crystal; space group; case; theory; remark; result
Pnma NiGe(101)/Pnma PbCl2(001) interface; -; -; r²SCAN+rVV10; this method failed a lab check: work of separation; work of separation per unit area 0.69 J/m2
Y10Ta4O25; Pm; -; HSE06; -; "calculated direct gap E_g^dir 5.03 eV; calculated band gap with SOC 4.89 eV; calculated direct band gap with SOC 5.00 eV"
P4/mmm MnPt(110)/P-3m1 HfS2(0001) interface; -; -; r²SCAN+rVV10; -; "shortest nearest-neighbor distance across the interface 2.41 Å; dipole-induced potential shift at the interface -0.75 eV"
TaSi2C3; P3m1; -; LAK; -; calculated band gap E_g 0.00 eV
Rb2RhSe2; Immm; -; r²SCAN+rVV10 shifted to the HSE06 gap; -; "RI at 589 nm (along a) 0.22; b-axis refractive index at 589 nm 2.55; refractive index along the c axis at 589 nm 2.03"
Ba2ZnUO6; Fm-3m; -; HSE06; -; "calculated direct gap E_g^dir 3.73 eV; calculated band gap with SOC 3.37 eV; density 7.58 g/cc; energy relative to competing phases 39 meV atom⁻¹"
AgCrTe4; P2/m; -; r²SCAN+rVV10; -; C46 -5.0 GPa
FeCo2Ge; P4/mmm; +1.6% biaxial strain in the (001) plane; PBEsol; -; volume per atom 11.4 Å³/atom
BaMgAg2In; I-4m2; -; r2SCAN; metallic, and in good metals electrons carry most of the heat; "Wiedemann–Franz estimate of κ_e at room temperature 33 W/mK; Pugh's ratio B/G 3.47; compressional wave velocity 3.16 km s⁻¹; speed of sound (transverse waves) 1.44 km s⁻¹; v_m 1.63 km s⁻¹; Debye temperature 162 K; theoretical minimum κ_L 0.38 W/mK"
Ca2S; R-3m; -; r²SCAN+rVV10; -; "450 nm reflectance 4 %; 550 nm reflectance 28 %; 633 nm reflectance 53 %; 650 nm reflectance 57 %"
Mn2Al5; P6_3/mmc; double counting: fixed, bands: r2scan, kelvin: 600; r²SCAN+DMFT at 600 K with a fixed double counting; -; relative DMFT spectral weight of the magnetic ions at the poorer gap edge (taken as 0 for no gap or a gap set by a wide band) 0.00 %
Cmc2_1 K2Se3(010) on top of I-4 Cu2ZnSnS4(001); -; -; r²SCAN+rVV10 with HSE06 band edges; -; "VBO (K2Se3 − Cu2ZnSnS4) -0.461 eV; CBO (K2Se3 − Cu2ZnSnS4) -0.307 eV"
CsZn2MnI8; R-3; -; r²SCAN+U+rVV10; -; volume per atom 37.2 Å³/atom
Sc2Se2Te; Immm; (100) surface, 3.9 Å film; HSE06; -; E_vac − E_CBM 3.87 eV
CaAu2In; P6_3/mmc; -; r2SCAN; -; D(E_F) with spin-orbit interaction 0.38 per eV per atom
YCuOS; P4/nmm; holes; HSE06 + SOC; -; "Seebeck coefficient at 600 K and a carrier concentration of 1e+18 cm⁻³ 697 μV/K; Seebeck coefficient at 600 K and a carrier concentration of 1e+19 cm⁻³ 498 μV/K; Seebeck coefficient at 600 K and a carrier concentration of 1e+20 cm⁻³ 303 μV/K; Seebeck coefficient at 600 K and a carrier concentration of 1e+21 cm⁻³ 127 μV/K"